Simulation summary

Within DFT (r2SCAN), Li$_{6}$LaSb$_{3}$ (lithium lanthanum antimonide) (space group R-3m, no. 166) is found to have a unit-cell volume (hexagonal axes) of 628.8 Å³ and a number of formula units Z of 3. Zr$_{2}$PtGe$_{2}$ (zirconium platinum germanide) (space group C2/m, no. 12) was studied in hybrid DFT (HSE06), where its unit-cell volume (Z = 4) equals 359.8 Å³ and its volume per atom equals 17.99 Å³. Within HSEsol+SOC, CaAg6Ga2 (space group P4/mmm) is found to have a unit-cell volume (9 atoms) of 166.5 Å³. Within DFT (r2SCAN), Y$_{2}$CSe (space group P6$_{3}$/mmc, no. 194) is found to have a unit-cell volume of 162.7 Å³ and a number of atoms in the cell of 8.